At the r2SCAN+rVV10 level, La3AsP2 in I4/mmm shows a unit cell volume (Z = 2) of 339.4 Å³.
At the r²SCAN level, ordered CdHf0.5Ti0.5O3 in R3, No. 146 shows a unit cell volume (hexagonal axes) of 375.4 Å³, a number of atoms in the cell of 30 and a volume per atom of 12.51 Å³.